DFT results

formula & symmetry & method & result \\
\hline
cubic Ir$_{2}$Ce & Fd$\bar{3}$m, cubic & r2SCAN+rVV10 & unit cell volume (24 atoms) 431.3 Å³; volume per atom 17.97 Å³ \\
orthorhombic Zr$_{2}$SrBaO$_{6}$ & Amm2, orthorhombic & SevenNet-0 (machine-learned potential) & unit cell volume 302.5 Å³; number of atoms in the cell 20 \\
monoclinic GaSc$_{4}$N$_{5}$ & C2/m, monoclinic & PET-MAD-S 1.6 (machine-learned potential) & cell volume V 219.0 Å³; number of formula units Z 2 \\
monoclinic CdS$_{2}$ & P2$_{1}$/c, monoclinic & r2SCAN+rVV10 & volume of the conventional unit cell (Z = 6) 380.3 Å³ \\
tetragonal Pt$_{2}$HfY & P4/mmm, tetragonal & DFT (r2SCAN) & cell volume V 79.19 Å³; number of atoms in the cell 4; volume per atom 19.80 Å³ \\
orthorhombic SnCdAs$_{4}$ & Pnma, orthorhombic & r2SCAN+rVV10 & cell volume V 658.8 Å³; number of formula units Z 4 \\
rhombohedral AlIn$_{3}$Ag$_{3}$ & R$\bar{3}$, rhombohedral & DFT (r2SCAN) & unit cell volume (hexagonal axes) 914.3 Å³; number of formula units Z 6 \\
hexagonal ScSe & P6$_{3}$/mmc, hexagonal & MS-PBEl & unit cell volume (8 atoms) 166.0 Å³ \\
tetragonal Al$_{5}$CuLi & P4/mmm, tetragonal & DFT (r2SCAN) & unit cell volume 111.5 Å³; number of atoms in the cell 7 \\
In4PAsSb2 & Aem2 & MACE-MPA-0 (machine-learned potential) & unit cell volume (32 atoms) 1017 Å³ \\
BaCuGe3 & I4mm & rev-vdW-DF2 & volume of the unit cell 223.3 Å³; number of formula units Z 2; volume per atom 22.33 Å³ \\
tetragonal Ta$_{3}$Se$_{2}$ & I4/mmm, tetragonal & vdW-DF-cx & cell volume V (Z = 2) 190.1 Å³ \\
rhombohedral NbInS$_{4}$ & R$\bar{3}$m, rhombohedral & DFT (PBEsol) & unit-cell volume (hexagonal axes) 356.1 Å³; number of formula units Z 3 \\
monoclinic Fe$_{22}$Ni$_{7}$O$_{40}$ & C2, monoclinic & r2SCAN+U & unit cell volume (138 atoms) 1459 Å³; volume per atom 10.57 Å³ \\
scheelite-type VLuO$_{4}$ & I4$_{1}$/a, tetragonal & hybrid DFT (HSE06) & cell volume 274.9 Å³; number of formula units Z 4; volume per atom 11.45 Å³ \\
LaIrCN & P4/nmm & DFT (r2SCAN) & conventional cell volume 110.4 Å³; number of formula units Z 2; volume per atom 13.80 Å³ \\
monoclinic Al$_{3}$InP$_{3}$Sb & Cm, monoclinic & GFN1-xTB (tight binding) & volume of the conventional unit cell 369.7 Å³; number of formula units Z 2 \\
trigonal Sc$_{2}$KTe$_{3}$ & P$\bar{3}$m1, trigonal & r2SCAN+rVV10 & volume of the conventional unit cell (6 atoms) 176.8 Å³ \\
triclinic FeO$_{3}$H$_{2}$ & P1, triclinic & r2SCAN+U & cell volume V 95.16 Å³; number of atoms in the cell 12 \\
orthorhombic InMn$_{2}$Hf$_{3}$ & Cmmm, orthorhombic & DFT (PBEsol) & unit cell volume (12 atoms) 205.4 Å³ \\
tetragonal Al$_{2}$ScYN$_{4}$ & I$\bar{4}$m2, tetragonal & DFT (r2SCAN) & unit cell volume 175.6 Å³; number of atoms in the cell 16; volume per atom 10.98 Å³ \\
Li15Mg3N7 & P3m1 & DFT (r2SCAN) & unit cell volume 263.5 Å³; number of formula units Z 1 \\
orthorhombic NiFeB$_{2}$ & Pmn2$_{1}$, orthorhombic & DFT (PBEsol) & unit-cell volume 61.51 Å³; number of formula units Z 2; volume per atom 7.689 Å³ \\
Sn4PbGeTe6 & C2/m & DFT (LDA) & cell volume 717.0 Å³; number of formula units Z 2 \\
MnAu & Pm-3m & PET-OMat-S (machine-learned potential) & unit cell volume 33.13 Å³; number of atoms in the cell 2 \\
BaMnS4 & I-42d & DFT (r2SCAN) & volume of the conventional unit cell 650.2 Å³; number of formula units Z 4; volume per atom 27.09 Å³ \\
Ta2Nb3V & R-3m & DFT (r2SCAN) & cell volume V (hexagonal axes) 317.0 Å³; number of atoms in the cell 18 \\
monoclinic Ga$_{2}$IBr & C2/m, monoclinic & PET-OMAD-S+D3(BJ) (machine-learned potential) & cell volume V (16 atoms) 508.0 Å³ \\
tetragonal HfBaSe$_{3}$ & I4/mcm, tetragonal & DFT (r2SCAN) & unit cell volume 557.0 Å³; number of formula units Z 4; volume per atom 27.85 Å³ \\
Zn7CoSe8 & F-43m & DFT (r2SCAN) & volume of the unit cell (Z = 4) 1448 Å³ \\
orthorhombic Zn$_{2}$Ni$_{2}$Sr & Fmmm, orthorhombic & BEEF-vdW & volume of the conventional unit cell 368.0 Å³; number of atoms in the cell 20 \\
monoclinic Ti$_{4}$PbSrBa$_{2}$O$_{12}$ & Cm, monoclinic & MACE-MPA-0 (machine-learned potential) & unit-cell volume 523.2 Å³; number of atoms in the cell 40 \\